## Ti3VIr2 (space group P-3m1)
r²SCAN results
avg. spin mag. moment per V (own + induced): 0.98 μB

## Cu2ZnIrO6 (space group P1)
r²SCAN results
avg. spin mag. moment per Ir (own + induced): 2.08 μB

## NbCoRh2 (space group P4/mmm)
r²SCAN results
remark: With all its spins parallel, the crystal lies 2.7 meV per spin above this order in r2SCAN, which is far more than in the model. So its spins don't follow the model, and none of these values can be relied on
avg. spin mag. moment per Co (own + induced): 1.43 μB

## TlPt(SO4)2 (space group C2/m)
r²SCAN results
avg. spin mag. moment per Pt (own + induced): 1 μB

## RbK2Cu2Cl6 (space group C2/m)
r²SCAN results
avg. spin mag. moment per Cu (own + induced): 0.50 μB

## V2MoS6 (space group C2/m)
r²SCAN results
remark: The state that began with all its spins parallel has moments of quite other sizes, and lies 10 meV per spin above this order in r2SCAN+rVV10, which is far less than in the model. So its spins don't follow the model, and none of these values can be relied on
avg. spin mag. moment per V (own + induced): 0.43 μB

## AgPdIrO6 (space group P-31c)
r²SCAN results
avg. spin mag. moment per Ir (own + induced): 1.89 μB

## Gd2CdSe4 (space group Fd-3m)
r²SCAN+rVV10 results
avg. spin mag. moment per Gd (own + induced): 7 μB